First-principles data

Compound, Symmetry, Functional, Result
monoclinic Mo4N3, C2/m, r²SCAN, unit cell volume 151.9 Å³; number of atoms in the cell 14; volume per atom 10.85 Å³
Rb2UTcO6, Fm-3m, r²SCAN+U, unit cell volume (Z = 4) 566.0 Å³; volume per atom 14.15 Å³
cubic TaNi2In, Fm-3m, PET-OMat-S (machine-learned potential), unit cell volume 235.3 Å³; number of atoms in the cell 16
rock salt cadmium(II) telluride, Fm-3m, AM05, unit cell volume (8 atoms) 218.4 Å³